Computed values

the SnSe2/PbI2 vdW heterojunction was studied in r2SCAN+rVV10, where its binding energy per unit area equals 10.11 meV/Å², its interfacial distance equals 3.579 Å and its interface dipole barrier equals 0.078 eV. GaSe on PbFI was studied in r2SCAN+rVV10, where its binding energy per unit area equals 10.53 meV/Å², its interfacial distance equals 3.786 Å and its interface dipole barrier equals 0.096 eV. the WTeSe/MoTe2 vdW heterojunction was studied in r2SCAN+rVV10, where its binding energy per unit area equals 17.37 meV/Å², its interfacial distance equals 3.695 Å and its interface dipole barrier equals 0.057 eV. Within r2SCAN+rVV10, MgBr2 on SnS2 is found to have a binding energy per unit area of 10.3 meV/Å², an interfacial distance of 3.53 Å and an interface dipole barrier of -0.0715 eV. Within r2SCAN+rVV10, the HfS2/PtSe2 vdW heterojunction is found to have a binding energy per unit area of 14.2 meV/Å², an interfacial distance of 3.39 Å and an interface dipole barrier of 0.0455 eV. the MoxW1−xSe2 (x = 0.75)/MoSTe vdW heterojunction was studied in r2SCAN+rVV10, where its binding energy per unit area equals 18.04 meV/Å², its interfacial distance equals 3.741 Å and its interface dipole barrier equals 0.128 eV. Within r2SCAN+rVV10, the PdS2/PtTe2 vdW heterojunction is found to have a binding energy per unit area of 16.0 meV/Å², an interfacial distance of 3.37 Å and an interface dipole barrier of -0.00171 eV.